[r²SCAN+U] LuCuB5O10 [Ibam, No. 72]: n(Lu 5d) per atom summed over filled states = 1.1, occupied Lu 5d band centre relative to the VBM = -3.78 eV, n(Lu 4f) per atom summed over filled states = 14, occupied Lu 4f band centre relative to the VBM = -2.02 eV, n(Cu 3d) per atom summed over filled states = 9.2, occupied Cu 3d band centre relative to the VBM = -3.00 eV
[r2SCAN] RbAu(IO3)4 [C2, No. 5], T = 300 K: lattice thermal conductivity (kL) = 0.94 W/(m·K), kL (no isotope scattering) = 0.94 W/(m·K), κ_lat (grain size 100 nm) = 0.82 W/(m·K), lattice thermal diffusivity = 0.49 mm²/s, heat capacity at constant volume (Cv) = 1.94 MJ/(m³ K), heat-capacity-weighted anharmonic linewidth-to-frequency ratio in percent = 3.2
[r²SCAN+rVV10] niobium trisulfide-I (001) surface [P-1, No. 2]: γ_surf = 0.17 J m⁻²
[MS1] SrO3 [Aea2, No. 41]: atomic volume = 14.8 Å³/atom
[HSE06] Ca2Ge3O8 [C2/m, No. 12]: calculated minimum direct energy gap = 5.38 eV, calculated band gap including spin-orbit coupling = 5.06 eV
[r2SCAN] Ca2MgGe2 [P4/mbm]: σ_abs/V for a small spherical nanoparticle in water at λ = 400–700 nm = 13 μm²/μm³, σ_abs/V for a small spherical nanoparticle in water at λ = 700–1350 nm = 7.4 μm²/μm³
[r²SCAN+rVV10] amorphous Al67Hf33 oxide (remark: a learned potential made the glass): mass density = 5.678 g/cc, Young's modulus E = 156.777 GPa, cation coordination number (mean) = 5.196, mean bond distance = 1.930 Å, per-atom formation energy = -3.402 eV per atom
[r²SCAN, against HSE06's band edges] Sc2In4O9 [P-3c1, No. 165], interstitial Cu (Cu_i): deepest defect level measured from the nearest band edge = 1.71 eV
[PBEsol] ZrMo2SiC4 [P3m1, No. 156], (11-20) biaxial strain, ε = +0.5%: average DOS within approximately ±0.2 eV of the Fermi level = 0.337 states/eV per atom, strain energy per atom = 0.452 meV atom⁻¹, mean in-plane normal stress in the tension-positive convention = 1.337 GPa
[r2SCAN] Sr2LaNbN4 [Pmn21]: hole eff. mass (a direction) = 1.3 mₑ, hole mass parallel to the c-axis = 2.2 mₑ, effective mass of holes in the b direction = 32 mₑ
[r²SCAN+U] PbCrO(BO3) [Pnma, No. 62]: F_vib(50 K) = 87 meV atom⁻¹, F_vib(100 K) = 86 meV atom⁻¹, F_vib(200 K) = 77 meV atom⁻¹, F_vib(298 K) = 62 meV atom⁻¹, F_vib(600 K) = -16 meV atom⁻¹, F_vib(1000 K) = -172 meV atom⁻¹
[r2SCAN] low clinoenstatite magnesium metasilicate: mean αL (100 K) = 3.3 ppm/K, mean αL (200 K) = 6.8 ppm/K, mean αL (300 K) = 8.5 ppm/K, mean αL (400 K) = 9.4 ppm/K, mean αL (500 K) = 10.0 ppm/K, mean αL (700 K) = 10.6 ppm/K; vs lab value: linear thermal expansion coefficient = 13.5 10⁻⁶/K (clinoenstatite, mean up to 1000 C, approximate)